* NbGa2 (space group Pnma): DFT-r2SCAN nearest neighbours (Ga–Ga) 2.60 Å, nearest neighbours (Nb–Ga) 2.65 Å